First-principles data

Compound  Space group  Theory  vib. entropy (50 K) [J/(mol K)]  vib. entropy (100 K) [J/(mol K)]  vib. entropy (200 K) [J/(mol K)]  vib. entropy (298 K) [J/(mol K)]  vib. entropy (600 K) [J/(mol K)]  vib. entropy (1000 K) [J/(mol K)]  lab value
zirconium(IV) sulfate (Zr(SO4)2)  Pnma, No. 62  r2SCAN  13  46  117  178  320  446  standard entropy = 133.05 J/(mol K) (298.15 K)